DFT results

Calculations on tetragonal lithium nitride hydride (I4_1/a, No. 88) with HSE06 hybrid DFT yield a computed direct band gap of 3.41 eV.
With PBEsol+D3(BJ), we obtain for InSbTe2S (Cm) (remark: doubtful: it includes the strain energy of another functional's geometry) a formation enthalpy of -0.23 eV atom⁻¹.
With r²SCAN+SOC, we obtain for triclinic C10H9N3O2S (P-1, No. 2) a spin-splitting energy ΔE (VB) of 0.00 meV, a k-linear spin-splitting coefficient of the valence band of 0.00 eV Å, a conduction-electron spin splitting of 0.00 meV and a spin-splitting coefficient α for conduction electrons of 0.00 eV Å.
With r2SCAN meta-GGA, we obtain for tetragonal FeMn4V3 (P4/mmm, No. 123) a R(450 nm) of 50 %, a R(550 nm) of 47 %, a R(633 nm) of 46 % and a R(650 nm) of 47 %.
With r²SCAN+rVV10, we obtain for Imma SiB3(110) on I-42d CuGaS2(101) a work of separation (WoS) of 1.78 J m-2, a shortest interatomic distance across the interface of 1.87 Å and an interfacial dipole of -0.996 eV.
With r²SCAN+rVV10, we obtain for a-Zr-La-O-N (cation ratio Zr:La = 85:15, N/(N+O) = 0.3) (remark: a learned potential made the glass) an average Born effective charge of La of 4.38 e, an average Born effective charge of N of -3.35 e, an average Born effective charge of O of -2.73 e and an average Born effective charge of Zr of 4.97 e.
Calculations on hexagonal Y4PbSi3O13 (P6_3, No. 173) with r2SCAN meta-GGA yield a formation enthalpy of -3.34 eV atom⁻¹.
Calculations on monoclinic AuBa6N3 (P2_1/m, No. 11) with r²SCAN+rVV10 yield a formation enthalpy of -0.65 eV atom⁻¹.